formula & space group & theory & result \\
\hline
Al$_3$Mn$_4$Ti & #123 & DFT (r2SCAN) & principal EFG component V$_{zz}$ at the Ti site 1.90 ×10²¹ V/m²; titanium electric field gradient (EFG) asymmetry parameter 0.00; magnitude of the Ti quadrupole coupling constant 11.3 MHz; highest nuclear quadrupole resonance frequency of titanium 2.43 MHz \\
Ag$_2$Cu$_4$O$_7$Se & #2 & r²SCAN+rVV10 & largest site-resolved magnetic moment 0.58 μ_B; J$_s$ 0.00 T; magnetic energy difference ΔE = E$_{other}$ − E$_{FM}$ (lowest-energy other order) -54.5 meV per magnetic atom \\